Compound	Space group	Theory	Plasma frequency ω_p [eV]	Root-mean-square Fermi velocity [×10⁵ m/s]	Interconnect figure of merit ρλ [×10⁻¹⁶ Ω m²]	Lowest plasma frequency ω_p [eV]	Largest principal value of ω_p [eV]	Resistivity–mean free path product along the best axis [×10⁻¹⁶ Ω m²]
Sr4Mo3O10	Immm	r²SCAN+U	2.74	5.77	37.9	0.11	4.74	12.6
InIr2Sc3	P4/mmm, tetragonal	r2SCAN meta-GGA	3.75	5.58	20.8	3.37	4.40	14.8
AlCu2Ni5	Pbam, orthorhombic	r2SCAN meta-GGA	4.14	3.31	11.2	3.80	4.38	9.58
Sn2Ti5	C2/m, monoclinic	r2SCAN meta-GGA	1.55	1.46	34.0	1.43	1.67	30.7
La2Ge2Te	R-3m, rhombohedral	r²SCAN+rVV10	3.33	5.36	26.6	1.55	3.93	19.9
NbTiSr2O6	C2/m, monoclinic	r²SCAN+U	3.43	4.95	20.9	3.39	3.46	20.6
Ta2BSb	P63/mmc	r2SCAN meta-GGA	3.16	4.77	24.9	2.84	3.73	17.7
GeAsTe2	Pmmm	r²SCAN+rVV10	7.87	11.0	9.51	7.72	7.94	9.11
IrTiP	Pnma, orthorhombic	r2SCAN meta-GGA	1.52	2.48	56.7	1.19	1.76	46.6
Ti3VGa2	P-3m1	r2SCAN meta-GGA	2.34	2.07	20.5	2.05	2.84	14.7
TiV7	R-3m	r2SCAN meta-GGA	4.95	3.14	6.72	4.92	4.96	6.68
V2Eu2O7	C2/m, monoclinic	r2SCAN meta-GGA	0.32	0.61	374	0.28	0.36	304
MoTa2B6	P6/mmm, hexagonal	r2SCAN meta-GGA	5.94	6.23	9.26	5.73	6.04	9.00
Fe2Se3	C2/m, monoclinic	r2SCAN meta-GGA	0.96	1.97	116	0.81	1.16	79.1
Al3Ga4InBa2	P-4m2, tetragonal	r2SCAN meta-GGA	4.18	8.21	25.0	2.29	4.86	19.0
FeMn	Pmmn, orthorhombic	r2SCAN meta-GGA	3.70	4.03	15.0	1.74	4.79	8.44